{"formula": "BaLi2Pd", "sg": "Cmcm, no. 63", "xc": "r2SCAN", "crystallographic density Dx [g/cc]": 4.201, "average nearest-neighbor distance [Å]": 2.826, "a [Å]": 4.349, "length of lattice vector b [Å]": 11.47, "lattice parameter c [Å]": 8.167, "average nearest-neighbor distance at the 6-coordinate Li site [Å]": 2.807}
{"formula": "Ta-Co-Al-Si glass (22 at.% Co, 9 at.% Al and 8 at.% Si, balance Ta)", "xc": "r2SCAN", "remark": "a learned potential made the glass", "dens. [g/cc]": 13.436, "mean coordination number": 12.417, "mean bond length ⟨d⟩ [Å]": 2.833, "formation energy per atom [eV/atom]": -0.079}
{"formula": "Ca2VO4Cl", "sg": "Pbcm", "xc": "r2SCAN", "crystallographic density Dx [g/cc]": 3.09, "signed distance to the hull of all other phases (positive above) [meV per atom]": -15, "cohesive energy [eV/atom]": 5.77, "observed": "density 3.06 g/cm³ (spodiosite type, orthorhombic, directly measured density)"}
{"formula": "amorphous Ge34Sb19Te47", "xc": "r2SCAN+rVV10", "remark": "a learned potential made the glass", "mass density ρm [g/cc]": 5.65}